{"formula": "MgPSe2S", "sg": "C2/m", "case": "at 600 K", "xc": "r²SCAN+rVV10", "median group velocity of heat-carrying phonons along the direction of lowest thermal conductivity [km/s]": 1.6, "median relaxation time τ of the heat carriers in the most thermally resistive direction [ps]": 21}
{"formula": "NZP-type potassium zirconium phosphate", "case": "calculated at 300 K", "xc": "r²SCAN", "median vg of heat-carrying phonons [km/s]": 2.4}